B-Ta$_2$O$_5$ (No. 15), hydrogen dopant on an oxygen site, Wyckoff position 8f (0.11, 0.45, 0.97) by DD-RSH-CAM (remark: further charges may be stable) -> full width at half maximum of the emission band at room temperature for hole capture at charge 0 0.71 eV
Ca$_3$NF$_3$ (No. 221) by r²SCAN -> electric field gradient asymmetry η at the fluorine nucleus 0.00
La$_3$Cu$_2$Si$_3$ (No. 63) by r²SCAN -> rigidity modulus 37.9 GPa, Young's modulus 97.2 GPa, Poisson's ratio ν 0.28, ρ 5.78 g/cm^3, modulus of hydrostatic compression 74.2 GPa, universal elastic anisotropy (A$_U$) 0.12
Ba$_2$PtAs$_2$ (No. 12) by r2SCAN+rVV10 -> average QTAIM charge of Ba 1.30 e, average QTAIM charge of Pt -0.86 e, average QTAIM charge of As -0.87 e
Nb$_4$V$_2$Ga$_3$N$_3$ (No. 15) by r²SCAN -> total magnetic moment per atom 0.00 Bohr magnetons per atom
CaScO(BO$_3$) (No. 62), hole transport by r2SCAN+SOC -> absolute Seebeck coefficient S(T = 900 K) at doping level N = 1e+18 cm⁻³ 783 μV K⁻¹, absolute Seebeck coefficient S(T = 900 K) at doping level N = 1e+19 cm⁻³ 585 μV K⁻¹, absolute Seebeck coefficient S(T = 900 K) at doping level N = 1e+20 cm⁻³ 387 μV K⁻¹, absolute Seebeck coefficient S(T = 900 K) at doping level N = 1e+21 cm⁻³ 195 μV K⁻¹
ordered Rb$_{0.5}$Li$_{0.5}$O (No. 194) by LDA (remark: without LO-TO splitting) -> top zone-centre optical mode 917 cm^-1
Ca$_2$CrNbO$_6$ (No. 14), (10$\bar{1}$) surface plane, top layer 2 O, then O by r2SCAN+U -> E − E$_{VBM}$ of occupied surface states 0.43 eV, lowest empty surface level below the bottom of the conduction band 0.24 eV, mean of the two principal surface stresses (tension positive) 2.0 N/m